Calculations on BaPdScSe3 (Pnma, no. 62) with r2SCAN+rVV10 yield a bulk modulus K of 52 GPa.